Calculated properties

InGa2BP4 (space group Amm2) was studied in LDA, where its volume of the conventional unit cell (Z = 2) equals 301.0 Å³ and its volume per atom equals 18.82 Å³.
Within r2SCAN, Hf2W3Ru (space group R-3m, rhombohedral) is found to have a volume of the conventional unit cell (hexagonal axes, 18 atoms) of 317.9 Å³.
Within r2SCAN, V2O5 (space group Imm2) is found to have a volume of the conventional unit cell (14 atoms) of 179.2 Å³.
Within r2SCAN+U, LiNiRhO4 (space group Imma, orthorhombic) is found to have a volume of the conventional unit cell (28 atoms) of 289.0 Å³.
Within PBE, Mg3CuS4 (space group P-6m2, hexagonal) (remark: doubtful) is found to have a volume of the conventional unit cell (Z = 1) of 169.3 Å³.
NiGa2Sb3 (space group R3m) was studied in r2SCAN+rVV10, where its volume of the conventional unit cell (hexagonal axes, 18 atoms) equals 443.7 Å³ and its volume per atom equals 24.65 Å³.
ScNbN2 (space group P6_3/mmc, hexagonal) was studied in PBE, where its volume of the conventional unit cell equals 87.04 Å³ and its number of atoms in the cell equals 8.
Within HSE06, K2NaZnF6 (space group Fm-3m, cubic) is found to have a volume of the conventional unit cell (Z = 4) of 584.5 Å³.
Within LDA, ScInO3 (space group R3c, rhombohedral) is found to have a volume of the conventional unit cell (hexagonal axes) of 356.6 Å³ and a number of formula units Z of 6.
CdZrSi2O7 (space group C2) was studied in MACE-MPA-0 (machine-learned potential), where its volume of the conventional unit cell (Z = 2) equals 282.5 Å³.
Within r2SCAN, BaAg2O4 (space group I4_1/a, tetragonal) is found to have a volume of the conventional unit cell (Z = 4) of 422.8 Å³.
Within PBE, TmAuIn (space group P-62m, hexagonal) is found to have a volume of the conventional unit cell of 203.1 Å³, a number of atoms in the cell of 9 and a volume per atom of 22.57 Å³.
Ta2ZnGa2Al3 (space group P-4m2, tetragonal) was studied in r2SCAN, where its volume of the conventional unit cell equals 124.4 Å³ and its number of formula units Z equals 1.
Ta3W2Cr3N4 (space group P4mm, tetragonal) was studied in r2SCAN, where its volume of the conventional unit cell equals 135.2 Å³, its number of formula units Z equals 1 and its volume per atom equals 11.27 Å³.
Within r2SCAN+rVV10, BaSb3 (space group Pm-3m, cubic) is found to have a volume of the conventional unit cell of 121.5 Å³, a number of atoms in the cell of 4 and a volume per atom of 30.37 Å³.
LiNiVF7 (space group C2, monoclinic) was studied in r2SCAN+U, where its volume of the conventional unit cell (40 atoms) equals 442.8 Å³.